Task: estimate the MACE-MPA-0 (machine-learned potential) result for CdSnSiGeO7 in P1.
Answer: volume of the conventional unit cell 141.8 Å³ and number of formula units Z 1

Task: estimate the PBEsol result for MnS in #225.
Answer: conventional cell volume (8 atoms) 126.9 Å³

Q: What does LDA give for Au2AgTeSe3Cl in #8?
A: The unit cell volume (16 atoms) is 381.1 Å³.

Q: What does r2SCAN give for W2YAgO8 in #2?
A: The conventional cell volume (Z = 1) is 154.3 Å³.

Q: What does PBE give for BaNi2GeSi in I4mm?
A: The unit cell volume is 202.6 Å³ and the number of formula units Z is 2.

Q: What does MACE-MPA-0 (machine-learned potential) give for Mg3HgO4 in Pmm2?
A: The volume of the conventional unit cell (8 atoms) is 103.6 Å³.

Q: What does r2SCAN give for InAlPAs in Pmm2?
A: The unit-cell volume is 96.74 Å³ and the number of formula units Z is 1.

Task: estimate the optB88-vdW result for AgNb2C in #166.
Answer: cell volume V (hexagonal axes, 12 atoms) 183.4 Å³ and volume per atom 15.28 Å³

Q: What does Stillinger-Weber (force field) give for HgCdSSe in #31?
A: The conventional cell volume is 210.9 Å³ and the number of formula units Z is 2.

Q: What does PBEsol give for SnSi2 in #156?
A: The unit cell volume (6 atoms) is 146.8 Å³ and the volume per atom is 24.47 Å³.

Task: estimate the r2SCAN result for Pt4PdLa2As3 in #115.
Answer: conventional cell volume 197.1 Å³ and number of atoms in the cell 10

Task: estimate the LDA result for InGa2Al2As5 in Cm.
Answer: unit cell volume 471.0 Å³ and number of formula units Z 2

Task: estimate the r2SCAN+rVV10 result for Pb2Sb2Te5 in P-3m1.
Answer: unit cell volume 302.0 Å³ and number of formula units Z 1

Task: estimate the PET-OMat-S (machine-learned potential) result for W2InKO8 in #164.
Answer: cell volume V 228.8 Å³ and number of formula units Z 1

Task: estimate the r2SCAN result for CuMgAs in #156.
Answer: unit cell volume 110.6 Å³, number of formula units Z 2 and volume per atom 18.44 Å³

Q: What does SevenNet-l3i5 (machine-learned potential) give for Pd3Pt3Lu2 in #47?
A: The cell volume V (Z = 1) is 135.6 Å³.

Q: What does PBE give for PbFCl-type BaHBr?
A: The unit cell volume is 154.8 Å³, the number of atoms in the cell is 6 and the volume per atom is 25.80 Å³.

Task: estimate the PBEsol result for Cd5SnS4Se2 in P-3m1.
Answer: cell volume 253.8 Å³ and number of atoms in the cell 12

Task: estimate the r2SCAN result for La2AgN in Cmcm.
Answer: cell volume V 364.8 Å³, number of atoms in the cell 16 and volume per atom 22.80 Å³

Q: What does LDA give for PbCdAg2Te4 in #121?
A: The conventional cell volume is 525.9 Å³ and the number of formula units Z is 2.

Q: What does r2SCAN+U+rVV10 give for calcite-type FeBO3?
A: The conventional cell volume (hexagonal axes, 30 atoms) is 267.9 Å³.

Task: estimate the PBE result for NbTiCa2O6 in #123.
Answer: unit cell volume 123.9 Å³, number of atoms in the cell 10 and volume per atom 12.39 Å³

Q: What does r2SCAN give for CdIn8 in I4/mmm?
A: The volume of the conventional unit cell (18 atoms) is 464.6 Å³.

Task: estimate the HSEsol result for MgCuPtZn3 in Amm2.
Answer: cell volume V 184.1 Å³, number of atoms in the cell 12 and volume per atom 15.34 Å³

Task: estimate the r2SCAN result for Zr3TeSe3 in #176.
Answer: volume of the conventional unit cell (Z = 2) 381.1 Å³

Q: What does r2SCAN give for Mg2BaS3 in #71?
A: The cell volume (12 atoms) is 279.7 Å³.

Q: What does optB86b-vdW give for face-centered cubic Li?
A: The unit cell volume (4 atoms) is 82.65 Å³ and the volume per atom is 20.66 Å³.

Q: What does PET-OMat-S (machine-learned potential) give for Sn3SiGe2C2 in #35?
A: The volume of the conventional unit cell is 328.0 Å³, the number of atoms in the cell is 16 and the volume per atom is 20.50 Å³.

Q: What does r2SCAN give for BiAlO4 in P2/c?
A: The conventional cell volume (12 atoms) is 130.3 Å³.

Q: What does r2SCAN give for BiPdMg in #216?
A: The cell volume V is 269.8 Å³ and the number of formula units Z is 4.

Task: estimate the PBEsol result for CuBaO4 in #2.
Answer: volume of the conventional unit cell (Z = 2) 169.6 Å³ and volume per atom 14.13 Å³

Q: What does HSE06+D3 give for MgPdO2(OH)2 in Pm?
A: The unit cell volume (8 atoms) is 64.72 Å³.